| Crystal | Symmetry | Case | Theory | Remark | Result |
|---|---|---|---|---|---|
| orthorhombic BeZnS2 | Pmc2_1, orthorhombic | - | PBEsol | - | directional harmonic mean hole mass ⟨1/m_h*⟩⁻¹ 0.574 mₑ; Voigt–Reuss–Hill shear modulus 46.23 GPa; polycrystalline Young's modulus (Hill) 117.9 GPa; relative energy vs. the P-4m2 polymorph -6.84 meV per atom; Poisson's ratio ν_H in the Hill approximation 0.275 |
| Hf4InAl | C2/m | - | r2SCAN | - | occupation n_3p per Al atom 2.3; occupied Al 3p band center relative to the Fermi level -2.51 eV |
| MgCN2 | R-3m | Co substituting for Mg, 1 in 16 | AM05 | - | total spin moment m_s of the cell 3 μ_B; highest spin moment of any atom 2.438 μ_B |
| orthorhombic BaTi4O9 | Pmmn, orthorhombic | tantalum substituting for titanium, Wyckoff site 4e at 0.25, 0.63, 0.25, growth conditions giving the lowest defect formation energy | r2SCAN with HSE06 band edges | further charges may be stable | formation energy (charge +1, Fermi level at VBM) -3.55 eV |
| monoclinic MnFe | C2/m, monoclinic | - | r2SCAN | - | plasma frequency ω_p 2.23 eV; rms band velocity at the Fermi level 1.94 ×10⁵ m/s; figure of merit ρ_0λ 22.4 ×10⁻¹⁶ Ω m²; smallest principal plasma frequency 1.69 eV; maximum plasma frequency 2.79 eV; ρλ product along the best axis 15.6 ×10⁻¹⁶ Ω m² |
| AgBiAuSe3 | P21/m | - | r2SCAN+rVV10 | - | Im ε_inter at ħω = 3 eV 20; Im ε_inter at ħω = 5 eV 5.1 |
| KSc4Zr6C9F2 | R-3m | - | r2SCAN+rVV10 | - | Wulff area ratio A_{hkl}/A_total for the dominant form 73 %; sphericity of the Wulff shape 0.53; formation energy of a 5-nanometer particle -1.132 eV per atom |
| orthorhombic Au4GaSn5 | Immm, orthorhombic | - | r2SCAN | - | density of states at the Fermi level 0.38 per eV per atom |
| monoclinic YBiSe3 | P2_1/m, monoclinic | - | r2SCAN+rVV10 | - | E_above_hull 36 meV per atom; cohesive energy (E_coh) 4.28 eV per atom; mass per unit volume 5.94 g/cm3; formation energy with SOC -1.224 eV per atom |
| Hf3Ir2Si3 | Cmcm | - | r2SCAN | - | average interband dielectric loss factor ε″ over the 800–2500 nm band 21 |
| monoclinic ordered Hf0.8Zr0.2Se2 | C2/m, monoclinic | 2D sheet, layer count 1 | GW (G0W0@r2SCAN) | - | calculated minimum direct band gap 2.575 eV |
| GaAs1−xPx (x = 0.125)/AlP1−xSbx (x = 0.1875) heterojunction, strained to AlP0.8125Sb0.1875 (001) | - | - | HSE06 with spin–orbit coupling | - | valence band offset of GaAs0.875P0.125 with respect to AlP0.8125Sb0.1875 0.447 eV; calculated E_g(GaAs0.875P0.125) 1.493 eV; calculated E_g(AlP0.8125Sb0.1875) 1.586 eV |